First-principles data

When monoclinic CK₃O₈V [Cm, no. 8] is calculated with r2SCAN, the E_form is -1.81 eV atom⁻¹. When hexagonal IrSbTh [P6̄2m, no. 189] is calculated with HSE06, the calculated VBM–CBM gap is 0.00 eV. We ran r2SCAN on orthorhombic B₂Be₂V₂Zr [Cmmm, no. 65] and found that its average volume per atom is 10.8 Å^3/atom. When hexagonal BaPb₂Pd₃ [P6mm, no. 183] is calculated with r2SCAN, the density is 10.06 g/cc, the E_coh is 3.82 eV atom⁻¹ and the electronic density of states at the Fermi level N(E_F) is 0.34 per eV per atom. When zinc-doped GaSb with a dopant concentration of 10^18.2 cm⁻³, annealed at 350 °C after growth at 400 °C, an anion share of 0.4 and a hydrogen partial pressure of 10^−3 bar is calculated with VASP (PBEsol with hybrid band edges), the log₁₀ of the hole density in cm⁻³ is 18.20, the log10 of the compensating charge density in cm⁻³ is 12.85, the log₁₀ of the solubility C_sol in cm⁻³ is 19.90 and the supersaturation (μ − μ_sat) is -0.514 eV. When a (1 1 0)-oriented tetragonal HfO₆PbSn surface [P4₂nm, no. 102] is calculated with HSE06, with the vacuum from r2SCAN+rVV10, the surface ionisation energy calculated with HSE06 is 8.84 eV and the electron affinity χ of the lowest-energy surface calculated with HSE06 is 5.70 eV. When rock-salt calcium selenide [Fm3̄m, no. 225] (external pressure of 6 GPa) is calculated with PBEsol, the bulk modulus B is 76 GPa. Experimentally, CaSe (Fm-3m) at ambient pressure has a bulk modulus of 52 GPa (298 K, isothermal). When hexagonal Be₂Hf [P6/mmm, no. 191] (treated as non-magnetic) is calculated with r2SCAN, the bulk modulus B is 131 GPa.